Crystal & Symmetry & System & Method & Remark & Result \\
\hline
orthorhombic Eu5O7S6V3 & Pmmn, orthorhombic & - & r²SCAN & - & unscreened Drude plasma frequency ħω_p 0.50 eV; smallest eigenvalue of the unscreened plasma frequency tensor 0.28 eV; energy of the lowest plasmon mode 16.59 eV; solar energy absorption of an opaque layer 74 %; visible light transmittance of a 10 nm film 65 %; hyperbolic window width 0.00 eV \\
tetragonal ordered Mg0.2Cd0.8Se & I-4, tetragonal & - & GW (G0W0@r²SCAN) & - & theoretical energy band gap 2.25 eV \\
rhombohedral rubidium dysprosium oxide RbDyO2 & R-3m, rhombohedral & Rb-on-Dy antisite & DD-RSH-CAM & further charges may be stable; 4f levels left out & charge-state transition level (−/2−) referenced to the VBM 2.66 eV; charge-state transition level (−/2−) under the CBM 4.04 eV \\
orthorhombic CoGa2O8Te & Cmmm, orthorhombic & - & r²SCAN+U & - & Curie–Weiss temperature -21 K \\
melt-quenched amorphous Si29B6.6Al5.8O22.9N35.8 & - & - & r²SCAN+rVV10 & a learned potential made the glass & mass density (ρ) 2.735 g cm⁻³; elastic modulus (E) 168 GPa; mean cation coordination number 3.83; average bond distance 1.689 Å; formation energy E_f -1.70 eV per atom \\
triclinic Cs4GeO4 & P-1, triclinic & - & r²SCAN & - & hull distance 0.0 meV per atom; cohesive energy 3.75 eV per atom; calculated density 4.97 g cm⁻³ \\
MgZrCdTl & Pmmm & - & r²SCAN & - & ρλ figure of merit along the worst transport axis 20.5 ×10⁻¹⁶ Ω m² \\
monoclinic intermetallic Ta2Nb2In & C2/m, monoclinic & - & r²SCAN & - & elastic modulus c44 65.0 GPa; elastic modulus c55 48.9 GPa; elastic modulus c66 70.2 GPa; elastic modulus c15 -27.0 GPa; elastic modulus c25 26.0 GPa; elastic modulus c35 -5.5 GPa \\
cubic Na3N (sodium nitride) & Pm-3m, cubic & - & r²SCAN+rVV10 & - & average Bader charge of Na 0.73 e; average Bader charge of N -2.18 e \\
orthorhombic barium magnesium plutonium sulfide Ba2MgPuS5 & Cmc2_1, orthorhombic & - & r²SCAN+rVV10 & - & net magnetization 0.44 μB/atom \\
tetragonal zirconium cobalt antimonide Zr10CoSb5 & I422, tetragonal & - & r²SCAN & - & Fermi-level DOS including spin-orbit effects 0.51 per eV per atom \\
LaCoCuGe2 & I-4m2 & - & r²SCAN & - & fractional change in magnetic moment per fractional change in volume 0.59; B 103 GPa \\
tetragonal cesium indium bromide CsIn4Br5 & I4/m, tetragonal & - & vdW-DF3-opt2 & - & CBM effective mass 0.51 m_0 \\
antiperovskite Ca3GeN & - & - & r²SCAN & - & root-mean-square displacement of Ca along one axis at 0 K 0.055 Å; root-mean-square displacement of Ge along one axis at 0 K 0.051 Å; root-mean-square displacement of N along one axis at 0 K 0.059 Å \\
hexagonal intermetallic BaRh3Zn2 & P6/mmm, hexagonal & - & r²SCAN & - & principal component of the electric field gradient at the barium site 7.50 ×10²¹ V/m²; η_Q(Ba) 0.00; Ba quadrupolar coupling constant C_Q (absolute value) 42.8 MHz; highest Ba NQR frequency 21.4 MHz; principal component of the electric field gradient at the rhodium site -7.40 ×10²¹ V/m²; η_Q(Rh) 0.88 \\
tetragonal B2Rh5SbSc2 & P4/mbm, tetragonal & - & r²SCAN & - & interband contribution to ε_2 at 3 eV 16; interband contribution to ε_2 at 5 eV 12 \\